Simulation summary

Crystal  Symmetry  System  Theory  Remark  Result
Rh(111) on CaMoO$_{4}$(001) (scheelite type)  -  -  r2SCAN+rVV10  this method failed a lab check: a work of adhesion's change between two substrates  ideal work of separation (W$_{sep}$) 1.00 J m⁻²; work of adhesion (capped at twice the metal surface energy) 0.997 J m⁻²; θ$_{c}$ 129 °
Ga$_{2}$S$_{2}$Te  I4$_{1}$md, No. 109  +1% uniaxial strain along [100]  HSE06  -  computed direct gap E$_{g}$,dir 3.182 eV
Zn$_{4}$P$_{6}$N$_{12}$Se  I$\bar{4}$3m, No. 217  at 600 K  r2SCAN  -  constant-volume heat capacity 2.88 MJ/(m³ K); size of cubic forces relative to harmonic forces in per cent for classical thermal motion 16
Zr$_{3}$W gate on a-Al$_{2}$O$_{3}$  -  -  r2SCAN with HSE06 band edges  a learned potential made the glass; doubtful  p-type SBH 4.842 eV
Cu$_{2}$HfP$_{2}$  P$\bar{3}$m1, No. 164  at 8 GPa  r2SCAN+rVV10  -  average DOS within approximately ±0.2 eV of the Fermi level 0.104 states/eV per atom
Cu$_{3}$POSe$_{3}$  Cm, No. 8  -  r2SCAN  -  centre wavenumber of the strongest Raman band 292 cm^-1; strongest Raman peak area as % of total spectral area 35; Raman scattering efficiency of the most intense mode 17000 ×10⁻⁹ per cm per sr; Raman efficiency summed over all modes 47000 ×10⁻⁹ per cm per sr; average electronic dielectric constant 9.00
Ti$_{2}$Ta$_{2}$S$_{5}$Se$_{3}$  P3m1, No. 156  at 3 GPa  SG4  -  computed E$_{g}$ 0.00 eV
BaIrAl$_{4}$  Pmma, No. 51  -  r2SCAN  -  interband ε$_{2}$ averaged over 800–2500 nm 21
RbTlFe$_{2}$Cl$_{8}$  C2/m, No. 12  -  r2SCAN+U+rVV10  -  volume per atom 30.8 Å³ per atom
K$_{2}$TbIO$_{6}$  Fm$\bar{3}$m, No. 225  -  r2SCAN  -  energy separation ΔE to the next valence band 0.00 eV
Sc3NiCu2Zn3  P-62m  -  r2SCAN  -  V$_{zz}$ at the Sc nucleus 0.95 ×10²¹ V/m²; asymmetry parameter of the electric field gradient at Sc 0.90; size of the Sc NMR quadrupolar coupling C$_{Q}$ 5.06 MHz; highest-frequency Sc NQR line 0.990 MHz; V$_{zz}$ at the Ni nucleus 0.44 ×10²¹ V/m²; asymmetry parameter of the electric field gradient at Ni 0.00
TaNb$_{3}$Co$_{4}$Si$_{4}$  P$\bar{4}$3m, No. 215  -  r2SCAN  -  orientationally averaged electronic relative permittivity ε$_{r}$,∞ 19.71; static refractive index n(0) averaged over directions 4.440; refractive index difference n$_{e}$ − n$_{o}$ 0.000
LiMgN  Pnma  electrons  r2SCAN + SOC  -  Seebeck coefficient at 300 K and a carrier concentration of 1e+18 cm⁻³ -469 uV/K; Seebeck coefficient at 300 K and a carrier concentration of 1e+19 cm⁻³ -279 uV/K; Seebeck coefficient at 300 K and a carrier concentration of 1e+20 cm⁻³ -118 uV/K; Seebeck coefficient at 300 K and a carrier concentration of 1e+21 cm⁻³ -30 uV/K
CaNiAs$_{2}$  I4/mmm, No. 139  -  r2SCAN  -  free-carrier plasma energy without interband screening 4.85 eV; minimum unscreened plasma energy over polarizations 1.51 eV; lowest plasmon energy 15.93 eV; quasi-static Q$_{LSPR}$ (−ε$_{1}$/ε$_{2}$) at 633 nm 0.94; solar-weighted absorptance of an optically thick sample 37 %; visible light transmission (VLT) through a 10 nm film 48 %
CoAs$_{2}$O$_{6}$  P$\bar{3}$1m, No. 162  -  LAK  doubtful: it includes the strain energy of another functional's geometry  E$_{form}$ -1.44 eV/atom
thortveitite-type dicalcium diarsenate  C2/m, No. 12  hydrogen-for-oxygen substitution (H$_\text{O}$) (site 1 of 3), 1 in 21  HSE06  doubtful: the cell's symmetry or starting geometry may have kept it from a lower structure  computed largest energy gap near the Fermi level 2.106 eV; computed gap between the highest occupied and lowest unoccupied levels 1.287 eV
ScHf$_{4}$N$_{5}$(10$\bar{1}$1) slab  R$\bar{3}$m, No. 166  outermost layer half a plane of Sc, subsurface N  r2SCAN  -  surface energy σ 2.54 J m⁻²
K$_{2}$SrZn$_{2}$O$_{4}$  C2/m, No. 12  -  r2SCAN  without LO-TO splitting  highest phonon wavenumber at q = 0 (without LO–TO splitting) 560 cm^-1
HfBi$_{2}$  I4/mcm, No. 140  -  r2SCAN+rVV10  -  E$_{form}$ -0.21 eV/atom
MgUF6  Fm-3m  -  r2SCAN+U  -  E$_{form}$ -3.90 eV/atom
CoAl(110) on BP(110) (zinc blende type)  -  -  r2SCAN+rVV10  -  interfacial spacing d 1.80 angstrom
Mg$_{3}$Cu$_{8}$Ge  R3m, No. 160  -  r2SCAN  -  3d-projected electron count per Cu site in the occupied bands 9.8; copper 3d band centre (filled states only, Fermi level at zero) -3.11 eV; 4s-projected electron count per Ge site in the occupied bands 1.8; germanium 4s band centre (filled states only, Fermi level at zero) -8.19 eV; 4p-projected electron count per Ge site in the occupied bands 3.6; germanium 4p band centre (filled states only, Fermi level at zero) -3.37 eV
CaPdAuGa$_{2}$  P4/nmm, No. 129  -  r2SCAN  -  bulk modulus K 88 GPa
Sc$_{2}$MgZnGa$_{2}$  P$\bar{6}$m2, No. 187  -  r2SCAN  -  interband contribution to ε$_{2}$ at 0.5 eV 36; interband contribution to ε$_{2}$ at 0.75 eV 45; interband contribution to ε$_{2}$ at 1 eV 38; interband contribution to ε$_{2}$ at 1.25 eV 24; interband contribution to ε$_{2}$ at 1.5 eV 21; interband contribution to ε$_{2}$ at 2 eV 16
beta-strontium imide  -  holes in the valence band  r2SCAN + SOC  -  largest ratio of power factor to scattering time at 300 K with a thermopower of at least 100 μV/K in magnitude 13 ×10¹⁰ W/(m K² s)
MnFeGa2  P4/mmm  -  r2SCAN  -  theoretical density 7.72 g/cm3; energy above the lowest-energy combination of other phases 25 meV/atom; atomisation energy per atom 3.55 eV/atom; density of states at the Fermi energy 0.35 per eV per atom
URuS$_{3}$  Pnma, No. 62  -  r2SCAN  -  bulk modulus K 114 GPa
Au2SiTe3  Imm2  -  r2SCAN+rVV10  -  stiffness matrix element C$_{11}$ 91.1 GPa; stiffness matrix element C$_{12}$ 40.8 GPa; stiffness matrix element C$_{13}$ 58.4 GPa; stiffness matrix element C$_{22}$ 88.5 GPa; stiffness matrix element C$_{23}$ 48.7 GPa; stiffness matrix element C$_{33}$ 69.0 GPa
AlBN$_{2}$  P3m1, No. 156  at 2.5 GPa  PBEsol  without LO-TO splitting  highest phonon wavenumber at q = 0 (without LO–TO splitting) 1027 cm^-1
Ag$_{5}$CoF$_{8}$  I$\bar{4}$, No. 82  -  r2SCAN+U  -  energy above the ground-state hull 40 meV/atom; theoretical density 6.82 g/cm3
Cu$_{3}$SiO$_{4}$  I$\bar{4}$2m, No. 121  -  HSE06  -  computed E$_{g}$ 0.63 eV
ordered Mg$_{0.5}$Cd$_{0.5}$S  P$\bar{4}$m2, No. 115  -  r2SCAN  -  stiffness matrix element C$_{11}$ 92.5 GPa; stiffness matrix element C$_{12}$ 35.9 GPa; stiffness matrix element C$_{13}$ 53.1 GPa; stiffness matrix element C$_{33}$ 71.9 GPa; stiffness matrix element C$_{44}$ 28.1 GPa; stiffness matrix element C$_{66}$ 10.8 GPa